Within PBEsol+DMFT, a (101̄1)-oriented rhombohedral Co₄Cu surface (R3̄m) (film thickness 4.2 Å) is found to have an electronic heat capacity coefficient γ of 121.25 mJ/(mol K²).